Q: What does r²SCAN+rVV10 with HSE06 band edges give for V(S) in monoclinic Ca2 S5 Sb2 [No. 14] (site 4e at 0.5 0.01 0.65, in the growth that favours it most) (remark: further charges may be stable)?
A: The formation energy ΔE_f with the Fermi level at the center of the bandgap is 1.10 eV.